Task: estimate the DFT-r2SCAN result for ScPt₅Zn₄ (P4/mmm, No. 123).
Answer: unit cell volume 147.2 Å³ and number of atoms in the cell 10

Task: estimate the DFT-HSE06 result for MgPtAu2O4 (P2/m).
Answer: volume of the conventional unit cell (8 atoms) 102.0 Å³

Q: What does DFT-HSE06 give for BaGeP₂ (I4̄2d, No. 122)?
A: The volume of the unit cell (Z = 4) is 414.0 Å³.

Q: What does MACE-MPA-0+D3(BJ) (machine-learned potential) give for ordered Zr₀.₅Ti₀.₅SiN₂O (P1, No. 1)?
A: The volume of the unit cell is 142.9 Å³ and the number of atoms in the cell is 10.

Q: What does DFT-HSE06 give for La₈Ga₇RhO₂₄ (P1̄, No. 2)?
A: The conventional cell volume is 474.8 Å³, the number of atoms in the cell is 40 and the volume per atom is 11.87 Å³.

Task: estimate the MACE-MPA-0 (machine-learned potential) result for FeCo₃Au₃ (R3m, No. 160).
Answer: volume of the unit cell (hexagonal axes) 307.1 Å³ and number of atoms in the cell 21

Q: What does r2SCAN+rVV10 give for CaYbBr₄ (C2/m, No. 12)?
A: The unit cell volume (12 atoms) is 381.5 Å³.

Task: estimate the r2SCAN+rVV10 result for Y₄GeTe₃ (I4/mmm, No. 139).
Answer: volume of the unit cell (Z = 2) 450.7 Å³

Task: estimate the PET-OMAD-S (machine-learned potential) result for Sc₅AlN₆ (P6̄m2, No. 187).
Answer: unit cell volume (Z = 1) 151.7 Å³

Q: What does RPBE give for rutile TiO2 (P42/mnm)?
A: The volume of the unit cell is 65.46 Å³ and the number of formula units Z is 2.

Q: What does PET-OMat-S (machine-learned potential) give for RbRhF₆ (R3̄m, No. 166)?
A: The unit cell volume (hexagonal axes, 24 atoms) is 414.5 Å³.

Q: What does DFT-r2SCAN give for MgNi3Al2 (P4/mmm)?
A: The unit cell volume is 74.70 Å³, the number of formula units Z is 1 and the volume per atom is 12.45 Å³.

Q: What does TM give for NiAs-type PtSn (P6₃/mmc, No. 194)?
A: The unit cell volume (4 atoms) is 79.80 Å³.

Q: What does DFT-r2SCAN give for ScPt₂Si₂ (P4/nmm, No. 129)?
A: The volume of the unit cell is 161.4 Å³, the number of atoms in the cell is 10 and the volume per atom is 16.14 Å³.

Task: estimate the EAM (force field) result for Ni₂Cu₇ (Immm, No. 71).
Answer: unit cell volume 209.1 Å³ and number of formula units Z 2

Q: What does DFT-r2SCAN give for Zn₂AlO₂N (Cmc2₁, No. 36)?
A: The cell volume V is 269.8 Å³ and the number of atoms in the cell is 24.

Q: What does PW91 give for YTaO4 (P-4m2)?
A: The cell volume is 69.97 Å³, the number of formula units Z is 1 and the volume per atom is 11.66 Å³.

Q: What does DFT-PBEsol give for Al4AsSb3 (R3m)?
A: The volume of the unit cell (hexagonal axes) is 661.2 Å³, the number of atoms in the cell is 24 and the volume per atom is 27.55 Å³.

Q: What does DFT-r2SCAN give for MnFe₈P (P6₃/mmc, No. 194)?
A: The volume of the conventional unit cell is 235.2 Å³, the number of atoms in the cell is 20 and the volume per atom is 11.76 Å³.

Q: What does MACE-MPA-0 (machine-learned potential) give for TiMoN₂O₂ (C2/m, No. 12)?
A: The conventional cell volume is 319.9 Å³ and the number of atoms in the cell is 24.

Q: What does SCAN give for SrAl₂TiO₆ (I4̄2m, No. 121)?
A: The conventional cell volume is 196.9 Å³ and the number of atoms in the cell is 20.

Task: estimate the DFT-r2SCAN result for Gd₄PdO₇ (P1̄, No. 2).
Answer: cell volume V (24 atoms) 334.6 Å³

Q: What does DFT-PBEsol give for CaSn₂Te₃ (Immm, No. 71)?
A: The unit-cell volume is 377.4 Å³ and the number of atoms in the cell is 12.

Task: estimate the PET-OMat-S (machine-learned potential) result for β-zinc pyrovanadate.
Answer: volume of the unit cell 287.3 Å³, number of formula units Z 2 and volume per atom 13.06 Å³

Q: What does DFT-r2SCAN give for YCuSb (P6₃/mmc, No. 194)?
A: The volume of the conventional unit cell (Z = 4) is 264.0 Å³.

Q: What does PET-OMat-S (machine-learned potential) give for Cs2NaSbO4 (I-4)?
A: The unit cell volume (16 atoms) is 364.9 Å³ and the volume per atom is 22.81 Å³.

Q: What does PET-OMat-S (machine-learned potential) give for Ca₂CoWO₆ (Fm3̄m, No. 225)?
A: The unit-cell volume is 494.9 Å³ and the number of formula units Z is 4.

Q: What does DFT (LDA) give for SrAl₂HfO₆ (Imm2, No. 44)?
A: The conventional cell volume (Z = 2) is 198.9 Å³.

Q: What does rVV10 give for Ca₂VI₆ (P3̄1m, No. 162)?
A: The cell volume is 337.8 Å³, the number of atoms in the cell is 9 and the volume per atom is 37.54 Å³.

Q: What does DFT-r2SCAN give for PbRuO₃ (Pm3̄m, No. 221)?
A: The volume of the unit cell (5 atoms) is 62.23 Å³.

Q: What does DFT-PBE give for CsMn₂B₂ (I4/mmm, No. 139)?
A: The volume of the unit cell (Z = 2) is 196.7 Å³.

Q: What does PET-MAD-S 1.6 (machine-learned potential) give for KNa2AsS4 (I-42m)?
A: The unit-cell volume (16 atoms) is 414.9 Å³.